cubic Xe (Im-3m), under 1.5 GPa pressure; DFT (LDA); median energy of the optical transitions: 9.388 eV
InBiV2O8 (I-4), 1 + 1 superlattice; sX-LDA; median energy of the optical transitions: 7.189 eV
Al4CO4 (Cmc21), +0.5% uniaxial strain along [100]; DFT (PBEsol); median energy of the optical transitions: 8.764 eV; energy relative to the unstrained cell: 0.194 meV/atom; uniaxial stress, positive in tension: 1.054 GPa
tetragonal Cs<sub>3</sub>InF<sub>6</sub> (I4/mmm); DFT (PBEsol); median energy of the optical transitions: 12.86 eV
orthorhombic BiTaO<sub>4</sub> (Cmcm); hybrid DFT (HSE06); median energy of the optical transitions: 8.432 eV
Ga3AlSe3S (P3m1), at 3 GPa; r2SCAN+D3(BJ); median energy of the optical transitions: 5.540 eV
rhombohedral double perovskite Ba<sub>2</sub>BiTaO<sub>6</sub>; HSE06+BSE; median energy of the optical transitions: 6.090 eV
tetragonal La<sub>2</sub>Bi<sub>2</sub>O<sub>4</sub>I<sub>3</sub>Br (I4mm); rev-vdW-DF2; median energy of the optical transitions: 5.266 eV; energy of mixing from LaBiO2I2 and LaBiO2Br2 in the P4mm structure: 12.76 meV/atom
tetragonal Ba<sub>2</sub>Sr<sub>4</sub>TiO<sub>8</sub> (I4/mmm); LAK; median energy of the optical transitions: 8.506 eV
monoclinic LaAlSe<sub>2</sub> (Cm), under 6 GPa pressure; DFT (r2SCAN); median energy of the optical transitions: 3.018 eV
tetragonal MgC<sub>2</sub> (P4<sub>2</sub>/mnm), under biaxial strain of +1.6% in the (001) plane, other dimensions fixed; MGGAC; median energy of the optical transitions: 7.670 eV
Cd2C3 (C2/m); LAK; median energy of the optical transitions: 4.611 eV